Within BEEF-vdW, a substitutional Ba impurity at the Cs site (Ba_Cs) in ordered Cs0.5K0.5PtO2 (Pm) (1 out of 4) is found to have a N(E) within ~0.4 eV of EF of 0.534 states/eV per atom.
Mo2Co4PtGeSi4 (I4mm) was studied in DFT-PBEsol, where its N(E) within ~0.4 eV of EF equals 0.840 states/eV per atom, its spin polarization near EF equals -3.15 % and its highest spin moment of any atom equals 0.556 μ_B.
Within hybrid DFT (HSE06), a neutral Hf-on-Co antisite defect (Hf_Co) in Au1 Co2 Hf5 (I4/mcm) (32 atoms/cell) is found to have a N(E) within ~0.4 eV of EF of 0.639 states/eV per atom.
Within r²SCAN+rVV10, Zn substituting for Hg in HgInCl (I4/mmm) (25% Zn) (remark: doubtful: the k-mesh, or the interpolation on it, may be too coarse) is found to have a N(E) within ~0.4 eV of EF of 0.094 states/eV per atom.
A neutral B-site vacancy (V_B) in Al3 B2 Ru4 (P4/mmm) (36 atoms/cell) was studied in BEEF-vdW, where its N(E) within ~0.4 eV of EF equals 0.418 states/eV per atom.
A substitutional Zn impurity at the Mg site (Zn_Mg) in As6 Mg4 Rh7 (Im-3m) (1 out of 8) was studied in hybrid DFT (HSE06), where its N(E) within ~0.4 eV of EF equals 0.255 states/eV per atom.
A substitutional Br impurity at the S site (Br_S) in Ge1 Ni5 S2 (I4/mmm) (1 out of 8) was studied in DFT (r2SCAN) (remark: doubtful: the cells may be in different spin or electronic states, so their differences needn't come from the stated change), where its N(E) within ~0.4 eV of EF equals 0.534 states/eV per atom and its M_tot per cell equals 4.903 μ_B.
arsenic dioxide (AsO2) (Pmna) (at 1.5 GPa) was studied in HSE06+D3(BJ), where its N(E) within ~0.4 eV of EF equals 0.011 states/eV per atom.
Within DFT-PBEsol, Mn1 S4 V2 (P-1) (at the lattice parameters of MnCr2S4) is found to have a N(E) within ~0.4 eV of EF of 0.656 states/eV per atom and a highest spin moment of any atom of 3.465 μ_B.
In1 O4 W1 (P2_1/c) was studied in r²SCAN-L, where its N(E) within ~0.4 eV of EF equals 0.413 states/eV per atom.
Within DFT-PBEsol, Au2 Pd1 Ta3 Zn6 (Cmmm) is found to have a N(E) within ~0.4 eV of EF of 0.394 states/eV per atom, a GH of 56.88 GPa, a VRH-averaged elastic modulus E of 152.8 GPa, a ν_VRH of 0.343, a longitudinal wave velocity of the polycrystalline aggregate of 4.261 km/s and a transverse elastic wave velocity in the polycrystal of 2.084 km/s.
In2 Se1 Y2 (C2/m) was studied in r²SCAN+SOC, where its N(E) within ~0.4 eV of EF equals 0.232 states/eV per atom.
NbW2Al (I4/mmm) was studied in optB88-vdW, where its N(E) within ~0.4 eV of EF equals 0.889 states/eV per atom.
A neutral Co-site vacancy (V_Co) in Co1 Cu4 Zr1 (F-43m) (24 atoms/cell) was studied in DFT-PBEsol, where its N(E) within ~0.4 eV of EF equals 0.687 states/eV per atom, its spin polarization near EF equals -26.35 % and its highest spin moment of any atom equals 0.734 μ_B.
Au3 F8 Te1 (C222) was studied in DFT (r2SCAN), where its N(E) within ~0.4 eV of EF equals 0.498 states/eV per atom.
A substitutional Cd impurity at the Ag site (Cd_Ag) (site 2 of 5) in Ag5 Pd4 Sn3 (P3m1) (1 out of 20) was studied in hybrid DFT (HSE06), where its N(E) within ~0.4 eV of EF equals 0.301 states/eV per atom.
Within DFT-PBEsol, Ag1 Ru1 Sc4 (P4/mmm) is found to have a N(E) within ~0.4 eV of EF of 1.223 states/eV per atom.
A substitutional Ag impurity at the Cu site (Ag_Cu) (4-fold site) in As4 Ca2 Cu3 Mg1 (C222) (1 out of 9) was studied in DFT (LDA), where its N(E) within ~0.4 eV of EF equals 0.148 states/eV per atom.
Within r²SCAN-L, PuWC2 (Pnma) is found to have a N(E) within ~0.4 eV of EF of 0.717 states/eV per atom and a highest spin moment of any atom of 3.889 μ_B.
CrSn2O6 (P42/mnm) (-0.8% uniaxial strain along [110]) was studied in DFT (LDA), where its N(E) within ~0.4 eV of EF equals 0.255 states/eV per atom, its spin polarization near EF equals 99.61 % and its highest spin moment of any atom equals 1.934 μ_B.
Within M11-L, NbW3S2Se6 (Imm2) is found to have a N(E) within ~0.4 eV of EF of 0.331 states/eV per atom.
The neutral H interstitial (H_i) in Ca1 N6 Sc2 Zr3 (P-1) (36 atoms/cell) was studied in hybrid DFT (HSE06), where its N(E) within ~0.4 eV of EF equals 0.151 states/eV per atom.
Within DFT (r2SCAN), a substitutional S impurity at the B site (S_B) in B2 Nb3 (P4/mbm) (1 out of 12) is found to have a N(E) within ~0.4 eV of EF of 0.286 states/eV per atom.
MgMnSi (P4/nmm) was studied in PBEsol+SOC, where its N(E) within ~0.4 eV of EF equals 0.561 states/eV per atom, its highest spin moment of any atom equals 1.950 μ_B and its maximum on-site orbital magnetic moment (absolute value) equals 0.024 μ_B.
A neutral Ta-on-Nb antisite defect (Ta_Nb) in ordered Ta0.5Nb0.5Ge2 (C2/m) (48 atoms/cell) was studied in HISS, where its N(E) within ~0.4 eV of EF equals 0.224 states/eV per atom.
Within DFT (r2SCAN), In4NP2As (Pmm2) is found to have a N(E) within ~0.4 eV of EF of 0.032 states/eV per atom.
Within GFN1-xTB (tight binding), C7 Si9 (P3m1) (remark: doubtful: the cell's symmetry or starting geometry may have kept it from a lower structure) is found to have a N(E) within ~0.4 eV of EF of 0.186 states/eV per atom.
Within DFT-PBEsol, Al1 Cr3 N2 (P6_3/mmc) (at the lattice parameters of Ti3AlN2) is found to have a N(E) within ~0.4 eV of EF of 0.889 states/eV per atom, a spin polarization near EF of 33.88 %, a GH of 52.36 GPa, a VRH-averaged elastic modulus E of 119.8 GPa, a second-order elastic constant C11 of 118.0 GPa and a second-order elastic constant C12 of -7.38 GPa.
Within PBEsol+SOC, NiGa2Se4 (I-42m) is found to have a N(E) within ~0.4 eV of EF of 0.674 states/eV per atom, a highest spin moment of any atom of 0.703 μ_B and a maximum on-site orbital magnetic moment (absolute value) of 0.075 μ_B.
Fe1 Rh10 Ru1 (C2/m) was studied in AM05 (remark: not the ground state), where its N(E) within ~0.4 eV of EF equals 1.272 states/eV per atom, its spin polarization near EF equals 9.13 % and its highest spin moment of any atom equals 2.873 μ_B.
Within vdW-DF3-opt1, Au1 La2 Mg4 Ni1 (Amm2) is found to have a N(E) within ~0.4 eV of EF of 0.630 states/eV per atom.
L10 PtPd (at the lattice parameters of MnPd) was studied in hybrid DFT (HSE06), where its N(E) within ~0.4 eV of EF equals 0.926 states/eV per atom and its largest normal-mode wavenumber at the simulation cell's Brillouin-zone center equals 182.3 cm^-1.